DFT results

Al6C3Te2S (space group C2); DFT (LDA) (remark: doubtful: it includes the strain energy of another functional's geometry); energy of mixing from Al2CS and Al2CTe in the P-4m2 structure: 30.06 meV/atom